First-principles data

Sc₂Co₅SnB₂ (scandium cobalt tin boride) [P4/mbm, no. 127] by r2SCAN meta-GGA → bulk modulus 178 GPa
Mg2Cd3Se5 [I-4m2] by r2SCAN+rVV10 and r2SCAN → electron Frohlich coupling 0.560, electron polaron binding 16 meV, electron polaron mass 0.17 m_e, hole Frohlich coupling 1.25, hole polaron binding 37 meV, hole polaron mass 0.95 m_e
Ti-Au compound TiAu₄ [I4/m, no. 87], +2.4% biaxial strain in the (110) plane by HSE06 hybrid DFT → energy relative to the unstrained cell 10.50 meV/atom, mean in-plane stress, positive in tension 4.055 GPa
amorphous SiO₂/largely crystalline HfO₂ with an oxide layer whose cations are 75% Ce and 25% Ga by r2SCAN with HSE06's opening (remark: a learned potential made the glass) → calculated slab gap 2.706 eV
Li₈Ti₄O₁₁ (lithium titanium oxide) [P1, no. 1] by HSE06 hybrid DFT → calculated band gap with spin-orbit coupling 1.45 eV
Nd5As4O12Cl3 [P2/c] by r2SCAN meta-GGA → nearest neighbours (As–O) 1.74 Å, nearest neighbours (Nd–O) 2.29 Å, nearest neighbours (Nd–Cl) 3.05 Å
Bi₁₅Po₂O₁₆Cl₁₅ [P4mm, no. 99] by r2SCAN+rVV10 → formation energy -1.41 eV per atom
RbPaS3 [Pm-3m], W on Pa's site, in the growth that favours it most by r2SCAN+rVV10 with HSE06 band edges → formation energy with Fermi level at valence band top (charge +1) 1.96 eV, formation energy with Fermi level at valence band top (charge 0) 2.73 eV, formation energy with Fermi level at valence band top (charge -1) 3.63 eV, formation energy with Fermi level at valence band top (charge -2) 4.75 eV